{"compound": "Se in place of Si at the interface of PtSi(110) on Si(111)", "system": "1.3×10¹⁴ per cm²", "method": "HSE06 hybrid DFT", "remark": "an idealized interface; the same calculation in r2SCAN failed its lab check", "substitutional impurity energy in the bulk of the silicon, referenced to the principal interfacial site [eV]": 2.02, "solute energy relative to the main interface site (Si site, third atomic layer on the Si side) [eV]": 1.28, "total energy with the impurity replacing Si in the first atomic layer of PtSi minus that with it at the main interface site [eV]": 0.00, "energy at the Si site in bulk PtSi relative to the main interface site [eV]": 2.52}
{"compound": "Ti(0001)/4H-SiC(0001) contact with an interfacial F interstitial", "system": "3.05×10¹⁴ cm⁻²", "method": "HSE06 hybrid DFT", "remark": "the contact is strongly strained; a lone dopant may differ; an idealized interface; the same calculation in r2SCAN failed its lab check on Si and Ge", "relative energy of the interstitial in the interior of 4H-SiC (main interface site = 0) [eV]": 6.15, "energy of an interstitial at the interface relative to the main interface site [eV]": 0.00, "energy of an interstitial in Ti away from the interface, relative to the main interface site [eV]": 0.19}
{"compound": "Pt_Mo at the MoSi2(110)/Si(001) interface", "system": "1.12×10¹⁴ cm⁻²", "method": "HSE06 hybrid DFT", "remark": "another sort of site lies lower; an idealized interface; the same calculation in r2SCAN failed its lab check", "total energy with the impurity replacing Si in the first atomic layer of Si minus that with it at the main interface site [eV]": -0.53, "relative energy (Mo site in the 2nd atomic layer of MoSi2 vs. main interface site) [eV]": 0.00, "energy at the Mo site in bulk MoSi2 relative to the main interface site [eV]": 2.00}